Calculated properties

Crystal	Symmetry	Functional	Result
CuZn2InS4	Pmn21	r²SCAN, of the electrons alone, at long wavelengths	birefringence 0.043; real part of the refractive index 2.542
PrPt₂(110)/B₆As(101̄1)	-	r²SCAN+rVV10	shortest film–substrate distance 2.13 Å; interface dipole potential step ΔV -2.73 eV